| formula | symmetry | system | method | remark | result | experiment |
|---|---|---|---|---|---|---|
| InMoO₃ | R3c | start: HSE06 | spin-polarised G0W0@HSE06 | - | HSE06+G0W0 offset of the lowest empty d level above the conduction band minimum 1.86 eV | - |
| alpha-GeTe | R3m | at 1 GPa | r2SCAN | - | min. optical phonon freq. at Γ (imag. as negative) 99.39 cm-1; lattice contribution to the c-axis thermal conductivity at 300 K 2.568 W/m·K | GeTe (rhombohedral, R3m): thermal conductivity = 3.37 W/(m K) (polycrystal, 7.8e+20 carriers per cm³, 298 K, lattice part) |
| pyrite-type magnesium ditelluride | - | evaluated at temperature T = 300 K | r²SCAN+rVV10 | - | lattice thermal conductivity (kL) 4.4 W/m·K; lattice thermal conductivity without isotope scattering 4.9 W/m·K; lattice thermal conductivity including grain-boundary scattering (100 nm grains) 3.1 W/m·K; lattice heat diffusivity 3.2 mm²/s; isochoric volumetric heat capacity 1.36 MJ/(m³ K); anharmonic linewidth/frequency (heat-capacity-weighted, %) 1.4 | - |
| Hf₂ON₂ | I4/mmm | - | r2SCAN | - | wavenumber of the most intense Raman band 670 cm-1; area fraction of the most intense Raman line in per cent 41; Raman scattering efficiency S of the strongest mode 270 ×10⁻⁹ per cm per sr; combined scattering efficiency of all Raman-active modes 660 ×10⁻⁹ per cm per sr; average electronic dielectric constant 4.94 | - |
| MgCoCr₄O₈ | I4̄m2 | - | r²SCAN+U | - | band gap pressure coefficient 1.7 meV/GPa; calculated band gap volume deformation potential -0.33 eV; calculated slope of the minimum direct gap vs. ln(V/V0) -0.31 eV; d(log moment)/d(log volume) 0.21; bulk modulus −V(∂P/∂V) 192 GPa | - |
| KLi2AsBr6 | R-3 | - | r²SCAN+SOC | - | enthalpy of formation -1.38 eV per atom | - |
| melt-quenched amorphous Ge₁₄As₄₅Te₁₇.₆S₂₃.₄ | - | - | HSE06 | a learned potential made the glass | calculated Eg excluding tail states 1.786 eV | - |
| cubic gallium(III) arsenide | - | tellurium atom occupying an arsenic lattice site complexed with a hydrogen interstitial defect | HSE06 | - | Eb (p-type limit, EF = Ev, isolated defects minus complex) -0.39 eV; Eb (EF = Ev + Eg/2, isolated defects minus complex) 0.31 eV; Eb (n-type limit, EF = Ec, isolated defects minus complex) 0.78 eV; Eb (neutral pair from neutral constituents, isolated defects minus complex) 1.66 eV | - |
| Ag2InGaTe4 | I-4 | - | r²SCAN with spin–orbit coupling | - | valence-band spin-orbit splitting ΔSO 0.66 eV; spin-splitting energy ΔE (VB) 7 meV; linear-in-k valence-band spin-splitting parameter 0.31 eV Å; spin splitting ΔCB 0.00 meV; spin-splitting parameter α of the conduction band 0.09 eV Å | - |
| La₂Si₂As₂P₃H | P2₁ | (100) facet | PBEsol | - | γ_surf 0.69 J/m² | - |
| C₁₂H₈N₂O₆S | Pmn2₁ | - | r²SCAN+rVV10 | - | volume per atom 10.4 Å³ per atom | - |
| HfSnSi₂O₇ | C2 | nitrogen atom occupying an oxygen lattice site, 2b site (0, 0.63, 0.5) | HSE06 | - | transition level (+/-) above Ev 1.40 eV; transition level (+/-) below Ec 2.76 eV | - |
| cubic SiGe(110) covered by tetragonal Cs₂HgO₂(110) | - | - | r²SCAN+rVV10 with HSE06 band edges | - | valence band step from SiGe to Cs₂HgO₂ -2.25 eV; conduction band step from SiGe to Cs₂HgO₂ 0.145 eV | - |
| interface between Cr(110) and Ti-ended Ti₅Si₃(101̄1) | - | - | r²SCAN+rVV10 | - | interfacial cleavage energy 3.62 J/m²; Wad (capped at 2γ_metal) 3.62 J/m²; Young–Dupré contact angle 81 °; interfacial distance 1.87 Å | - |
| Cs₂InW₃O₁₂ | R3̄m | - | HSE06 | - | calculated E_gap 0.00 eV | - |
| interface between Re(0001) and NbO(110) | - | - | r²SCAN+rVV10 | - | interfacial cleavage energy 3.63 J/m²; Wad (capped at 2γ_metal) 3.63 J/m²; Young–Dupré contact angle 82 °; interfacial distance 2.01 Å | - |
| C₉H₁₆DyNaO₉ | P1̄ | - | r²SCAN+rVV10 | - | 2p orbital population per O atom (occupied states) 4.7; occupied O 2p band centre relative to the VBM -2.79 eV | - |
| LaRh2PtB | P4/mmm | - | r2SCAN | - | CIE 1976 lightness 78; CIE 1976 a* coordinate 0.00; CIELAB b* (+ yellow, − blue) 3; chroma in the CIE L*a*b* colour space 3 | - |
| Ca₂Cu₃O₅ | Immm | - | r2SCAN | - | volume per atom 11.2 Å³ per atom | - |
| SrMgTiPt2 | I-4m2 | - | PBEsol | - | min. optical phonon freq. at Γ (imag. as negative) 96.39 cm-1 | - |
| Y₃IrGa₃ | C2/m | - | r2SCAN | - | mean Bader basin volume V_Bader of Y 16.9 Å³; mean Bader basin volume V_Bader of Ir 27.5 Å³; mean Bader basin volume V_Bader of Ga 25.0 Å³ | - |
| HfZrO4 | P-4m2 | +2.4% biaxial strain in the (001) plane, other dimensions held | AM05 | - | electron effective mass m* 0.79 mₑ | - |
| Sc₄Rh₂ZnGa | R3̄m | - | r2SCAN | - | stiffness coefficient c11 178 GPa; stiffness coefficient c12 85.7 GPa; stiffness coefficient c13 80.0 GPa; stiffness coefficient c33 182 GPa; stiffness coefficient c44 42.3 GPa; stiffness coefficient c14 -7.1 GPa | - |
| K₂MgAu₄S₄ | Ibam | - | r2SCAN | - | average partial charge on potassium by Bader partitioning 0.84 e; average partial charge on magnesium by Bader partitioning 1.68 e; average partial charge on gold by Bader partitioning 0.01 e; average partial charge on sulfur by Bader partitioning -0.85 e | - |